DFT results

Calculations on K2Hg3Sn2F12 [#12] (gap: HSE06, wavelength: 589, thickness: 500) with r2SCAN with independent particles and HSE06's gap, where absorption reaches 1 per μm (remark: by direct transitions alone, 0.13 eV above the indirect gap) yield a photon energy at which absorption reaches 1 per μm of 3.44 eV.
Calculations on Ba2HfSbO6 [#65] (gap: HSE06, wavelength: 589, thickness: 500) with r2SCAN with independent particles and HSE06's gap, where absorption reaches 1 per μm (remark: by direct transitions alone, 0.40 eV above the indirect gap) yield a photon energy at which absorption reaches 1 per μm of 2.69 eV.
With r2SCAN+rVV10 with independent particles and r2SCAN+rVV10's gap, where absorption reaches 1 per μm, we obtain for Cs3Ag3As2 [#166] (remark: by direct transitions alone, 0.18 eV above the indirect gap) a photon energy at which absorption reaches 1 per μm of 1.81 eV.
With r2SCAN with independent particles and r2SCAN's gap, where absorption reaches 1 per μm, we obtain for Sr2AsI [#166] (gap: own, wavelength: 450, thickness: 500) (remark: by direct transitions alone, 0.14 eV above the indirect gap) a photon energy at which absorption reaches 1 per μm of 1.98 eV.